Computed values

r²SCAN predicts that Na₂ZnGe₂S₆ in Cc, No. 9 (at 300 kelvin) has a frequency at which the normalised accumulated lattice thermal conductivity reaches 50% of 26 cm⁻¹ and a frequency at which the normalised accumulated lattice thermal conductivity reaches 90% of 116 cm⁻¹. r²SCAN predicts that Y₂Mo₄O₁₅ in P2₁/c, No. 14 (at 300 kelvin) has a frequency at which the normalised accumulated lattice thermal conductivity reaches 50% of 36 cm⁻¹. r2SCAN+U gives Eu₂MnSi₂O₇ in P-42₁m, No. 113 (at 300 kelvin) a frequency at which the normalised accumulated lattice thermal conductivity reaches 50% of 36 cm⁻¹ and a frequency at which the normalised accumulated lattice thermal conductivity reaches 90% of 162 cm⁻¹. r²SCAN gives PtP₂ in Pnnm, No. 58 (at 300 kelvin) a frequency at which the normalised accumulated lattice thermal conductivity reaches 50% of 87 cm⁻¹ and a frequency at which the normalised accumulated lattice thermal conductivity reaches 90% of 145 cm⁻¹. r2SCAN+rVV10 predicts that Ge2S3 in Pnma (at 300 K) has a frequency at which the normalised accumulated lattice thermal conductivity reaches 50% of 59 cm⁻¹ and a frequency at which the normalised accumulated lattice thermal conductivity reaches 90% of 145 cm⁻¹. r²SCAN gives 15R-ZnS in R3m (at 600 K) a frequency at which the normalised accumulated lattice thermal conductivity reaches 50% of 50 cm⁻¹ and a frequency at which the normalised accumulated lattice thermal conductivity reaches 90% of 105 cm⁻¹. r²SCAN predicts that A15 Nb₃Si (at 600 kelvin) has a frequency at which the normalised accumulated lattice thermal conductivity reaches 50% of 72 cm⁻¹ and a frequency at which the normalised accumulated lattice thermal conductivity reaches 90% of 184 cm⁻¹. r²SCAN gives La2NSeF in C2/m (at 300 K) a frequency at which the normalised accumulated lattice thermal conductivity reaches 50% of 48 cm⁻¹ and a frequency at which the normalised accumulated lattice thermal conductivity reaches 90% of 146 cm⁻¹. r²SCAN predicts that CsHf₂(PO₄)₃ in R-3c, No. 167 (at 300 kelvin) has a frequency at which the normalised accumulated lattice thermal conductivity reaches 50% of 59 cm⁻¹ and a frequency at which the normalised accumulated lattice thermal conductivity reaches 90% of 170 cm⁻¹. r2SCAN+U predicts that La2ZnFeO6 in R-3 (at 300 K) has a frequency at which the normalised accumulated lattice thermal conductivity reaches 50% of 197 cm⁻¹ and a frequency at which the normalised accumulated lattice thermal conductivity reaches 90% of 456 cm⁻¹. r2SCAN+U gives Hg₂Mn₃O₈ in C2/m, No. 12 (at 300 kelvin) a frequency at which the normalised accumulated lattice thermal conductivity reaches 50% of 56 cm⁻¹ and a frequency at which the normalised accumulated lattice thermal conductivity reaches 90% of 307 cm⁻¹. r²SCAN predicts that alpha-CdSO₄ (at 300 kelvin) has a frequency at which the normalised accumulated lattice thermal conductivity reaches 50% of 60 cm⁻¹ and a frequency at which the normalised accumulated lattice thermal conductivity reaches 90% of 152 cm⁻¹. r2SCAN+U gives ZnMnSi₂O₆ in C2/c, No. 15 (at 300 kelvin) a frequency at which the normalised accumulated lattice thermal conductivity reaches 50% of 72 cm⁻¹ and a frequency at which the normalised accumulated lattice thermal conductivity reaches 90% of 283 cm⁻¹. r2SCAN+rVV10 gives InGaAlSb₃ in Imm2, No. 44 (at 300 kelvin) a frequency at which the normalised accumulated lattice thermal conductivity reaches 50% of 34 cm⁻¹ and a frequency at which the normalised accumulated lattice thermal conductivity reaches 90% of 80 cm⁻¹. r²SCAN gives Li₂MnSnS₄ in Pc, No. 7 (at 300 kelvin) a frequency at which the normalised accumulated lattice thermal conductivity reaches 50% of 39 cm⁻¹ and a frequency at which the normalised accumulated lattice thermal conductivity reaches 90% of 92 cm⁻¹. r²SCAN predicts that Ag₂Sc₂GeO₆ in C2/m, No. 12 (at 300 kelvin) has a frequency at which the normalised accumulated lattice thermal conductivity reaches 50% of 70 cm⁻¹ and a frequency at which the normalised accumulated lattice thermal conductivity reaches 90% of 202 cm⁻¹. r²SCAN predicts that CaZnGe₂N₄ in I-4, No. 82 (at 300 kelvin) has a frequency at which the normalised accumulated lattice thermal conductivity reaches 50% of 65 cm⁻¹ and a frequency at which the normalised accumulated lattice thermal conductivity reaches 90% of 182 cm⁻¹. r2SCAN+U predicts that ZnInMoF₆ in P312, No. 149 (at 300 kelvin) has a frequency at which the normalised accumulated lattice thermal conductivity reaches 50% of 57 cm⁻¹ and a frequency at which the normalised accumulated lattice thermal conductivity reaches 90% of 201 cm⁻¹. r²SCAN predicts that SbB₂O₄F in P3₂, No. 145 (at 600 kelvin) has a frequency at which the normalised accumulated lattice thermal conductivity reaches 50% of 55 cm⁻¹ and a frequency at which the normalised accumulated lattice thermal conductivity reaches 90% of 505 cm⁻¹. r²SCAN gives Cs₂LiAl₃F₁₂ in R-3m, No. 166 (at 300 kelvin) a frequency at which the normalised accumulated lattice thermal conductivity reaches 50% of 129 cm⁻¹ and a frequency at which the normalised accumulated lattice thermal conductivity reaches 90% of 528 cm⁻¹. r²SCAN gives Ag₂GaSbS₄ in Pmn2₁, No. 31 (at 300 kelvin) a frequency at which the normalised accumulated lattice thermal conductivity reaches 50% of 24 cm⁻¹ and a frequency at which the normalised accumulated lattice thermal conductivity reaches 90% of 83 cm⁻¹. r²SCAN predicts that monoclinic Ga₂S₃ (at 600 kelvin) has a frequency at which the normalised accumulated lattice thermal conductivity reaches 50% of 44 cm⁻¹ and a frequency at which the normalised accumulated lattice thermal conductivity reaches 90% of 92 cm⁻¹. r2SCAN+rVV10 predicts that Sr3Te2S in I4/mmm (at 300 K) has a frequency at which the normalised accumulated lattice thermal conductivity reaches 50% of 44 cm⁻¹ and a frequency at which the normalised accumulated lattice thermal conductivity reaches 90% of 102 cm⁻¹. r²SCAN gives K₃Cr₁₁S₁₈ in C2/m, No. 12 (at 600 kelvin) a frequency at which the normalised accumulated lattice thermal conductivity reaches 50% of 83 cm⁻¹ and a frequency at which the normalised accumulated lattice thermal conductivity reaches 90% of 191 cm⁻¹. r2SCAN+U gives YCo₃O₆ in C2/m, No. 12 (at 600 kelvin) a frequency at which the normalised accumulated lattice thermal conductivity reaches 50% of 179 cm⁻¹ and a frequency at which the normalised accumulated lattice thermal conductivity reaches 90% of 349 cm⁻¹. r2SCAN+U predicts that GaAlCr2O6 in R3 (at 300 K) has a frequency at which the normalised accumulated lattice thermal conductivity reaches 50% of 95 cm⁻¹ and a frequency at which the normalised accumulated lattice thermal conductivity reaches 90% of 240 cm⁻¹. r²SCAN predicts that SrNb4O6 in P4/mmm (at 600 K) has a frequency at which the normalised accumulated lattice thermal conductivity reaches 50% of 225 cm⁻¹ and a frequency at which the normalised accumulated lattice thermal conductivity reaches 90% of 582 cm⁻¹. r²SCAN gives BaNdGaO₄ in P2₁2₁2₁, No. 19 (at 300 kelvin) a frequency at which the normalised accumulated lattice thermal conductivity reaches 50% of 45 cm⁻¹ and a frequency at which the normalised accumulated lattice thermal conductivity reaches 90% of 135 cm⁻¹. r²SCAN predicts that Gd₃NiAlS₇ in P6₃, No. 173 (at 300 kelvin) has a frequency at which the normalised accumulated lattice thermal conductivity reaches 50% of 35 cm⁻¹ and a frequency at which the normalised accumulated lattice thermal conductivity reaches 90% of 82 cm⁻¹. r2SCAN+U predicts that Ca₄NiO₆ in R-3c, No. 167 (at 600 kelvin) has a frequency at which the normalised accumulated lattice thermal conductivity reaches 50% of 98 cm⁻¹ and a frequency at which the normalised accumulated lattice thermal conductivity reaches 90% of 333 cm⁻¹. r²SCAN gives orthorhombic ZnSb in Pbca (at 300 K) a frequency at which the normalised accumulated lattice thermal conductivity reaches 50% of 28 cm⁻¹ and a frequency at which the normalised accumulated lattice thermal conductivity reaches 90% of 52 cm⁻¹. r2SCAN+rVV10 gives paraelectric SbSI in Pnma, No. 62 (at 300 kelvin) a frequency at which the normalised accumulated lattice thermal conductivity reaches 50% of 38 cm⁻¹ and a frequency at which the normalised accumulated lattice thermal conductivity reaches 90% of 96 cm⁻¹.